Calculated properties

At the r2SCAN+D3(BJ) level, In₂Sb₂S₃Se₃ in No. 160 ((0001) plane strained biaxially by +2%, remaining dimensions unchanged) shows a min. optical phonon freq. at Γ (imag. as negative) of 14.85 cm⁻¹. At the GGA-PBEsol level, CaHfN₂ in No. 166 shows a min. optical phonon freq. at Γ (imag. as negative) of 144.1 cm⁻¹. At the GGA-PBEsol level, In₆P₄SbAs in No. 8 shows a min. optical phonon freq. at Γ (imag. as negative) of 31.59 cm⁻¹. At the LDA level, Ga₂PbBr₆ in No. 146 shows a min. optical phonon freq. at Γ (imag. as negative) of 32.01 cm⁻¹. At the HSE06 level, ScAl₂B₂N₅ in No. 44 shows a min. optical phonon freq. at Γ (imag. as negative) of 117.6 cm⁻¹. At the PBEsol+D3(BJ)-ATM level, In2Al2NAs3 in P-4m2 shows a min. optical phonon freq. at Γ (imag. as negative) of 53.51 cm⁻¹. According to HSE06, MoP₂ in No. 12 has a min. optical phonon freq. at Γ (imag. as negative) of 193.7 cm⁻¹. According to PET-OMat-S (machine-learned potential), Ni3Ge in P63/mmc has a min. optical phonon freq. at Γ (imag. as negative) of 47.02 cm⁻¹. According to GGA-PBEsol, La₂ZrScGe₂ in No. 71 has a min. optical phonon freq. at Γ (imag. as negative) of 68.43 cm⁻¹. At the r²SCAN level, LaY₂Sn in No. 99 shows a min. optical phonon freq. at Γ (imag. as negative) of 82.36 cm⁻¹. At the PET-MAD-S 1.6 (machine-learned potential) level, Cu₂MgSiSe₂Te₂ in No. 5 shows a min. optical phonon freq. at Γ (imag. as negative) of 59.60 cm⁻¹. According to GGA-PBEsol, Sr2Ir3Cu in R-3m has a min. optical phonon freq. at Γ (imag. as negative) of 67.31 cm⁻¹, a phonon-limited in-plane resistivity ρ_ab at room temperature of 70.65 μΩ cm, a phonon resistivity ρ_ph parallel to c at room temperature of 300.5 μΩ cm, a λ_e-ph of 0.914 and an electron mean free path at room temperature of 1.788 nm. At the GGA-PBEsol level, Ni₄AgSb in No. 12 shows a min. optical phonon freq. at Γ (imag. as negative) of 46.55 cm⁻¹. At the GGA-PBEsol level, SrRh₂B₂N in No. 139 (5 GPa) shows a min. optical phonon freq. at Γ (imag. as negative) of 133.0 cm⁻¹. According to LDA, VAs in I41md has a min. optical phonon freq. at Γ (imag. as negative) of 163.7 cm⁻¹. At the r²SCAN level, La₂O₂Se in No. 139 ((001)-plane biaxial strain: -0.5%) shows a min. optical phonon freq. at Γ (imag. as negative) of 69.98 cm⁻¹, a mean phonon thermal conductivity κ_ph at a temperature of 300 K of 9.408 W/mK, a κ_lat ⊥ c at room temperature of 11.67 W/mK, a lattice contribution to the c-axis thermal conductivity at room temperature of 4.889 W/mK and a mean phonon thermal conductivity κ_ph at room temperature, excluding phonon-isotope scattering of 9.605 W/mK. According to HSE06, ScMgAu2 in P4/mmm has a min. optical phonon freq. at Γ (imag. as negative) of 63.24 cm⁻¹. According to rigid-ion Morse (force field), Sr2CaO3 in P-3m1 (+0.5% biaxial strain in the (0001) plane) has a min. optical phonon freq. at Γ (imag. as negative) of 109.8 cm⁻¹. At the GGA-PBEsol level, Ta4TiC2N3 in P3m1 shows a min. optical phonon freq. at Γ (imag. as negative) of 65.77 cm⁻¹. At the GAM level, BaNiSn₂ in No. 166 shows a min. optical phonon freq. at Γ (imag. as negative) of 70.24 cm⁻¹. At the r²SCAN level, ScGeNO₂ in No. 74 shows a min. optical phonon freq. at Γ (imag. as negative) of -220.9 cm⁻¹. At the GGA-PBEsol level, CaTaNO₂ in No. 99 shows a min. optical phonon freq. at Γ (imag. as negative) of 116.4 cm⁻¹, an orientationally averaged electronic relative permittivity ε_r,∞ of 5.516 and a polarization-averaged long-wavelength refractive index of 2.349. At the PET-OMat-S (machine-learned potential) level, TaRuCo in No. 194 (6 GPa) shows a min. optical phonon freq. at Γ (imag. as negative) of 88.77 cm⁻¹. According to HSE06, Ta₄Cr in No. 166 has a min. optical phonon freq. at Γ (imag. as negative) of 124.1 cm⁻¹.